DFT results

At the PBE+D3(BJ) level, chlorine substituting for oxygen (site 2 of 2) in rhombohedral ordered In1.5Ga0.5O3 (R3) (1 out of 24) (remark: doubtful: it includes the strain energy of another functional's geometry) shows a substitution energy of 2.94 eV.